Calculated properties

Formula; Space group; System; Functional; Volume per atom [Å3/atom]
Ge2SSe3; C2; -; r²SCAN; 27.2
Co2ZrSi2; I4/mmm; -2% [100] uniaxial strain; PBEsol; 13.0
GeC; P42/mnm; -; r²SCAN; 12.5
vanadium diphosphide; C2/m; -; r2SCAN+SOC; 13.6
BaBiS2F; P4/nmm; -; PET-MAD-S 1.6+D3(BJ) (machine-learned potential); 24.5
Y2LuAlO; P4/mmm; under 15 GPa pressure; MACE-MPA-0 (machine-learned potential); 18.2
AgPdO3; Cmmm; -; r²SCAN; 11.8
Ag4BaAs2; R-3m; -; SevenNet-l3i5 (machine-learned potential); 22.8
Sr2Rh3Zn; R-3m; -; r2SCAN+SOC; 19.1
PbCuF6; P-1; -; r²SCAN; 13.8
Cs2BaSrTe2F2; P4mm; under 1.5 GPa pressure; PET-OMAD-S (machine-learned potential); 30.0
CaMg9Au2; I41/amd; -; r²SCAN; 22.3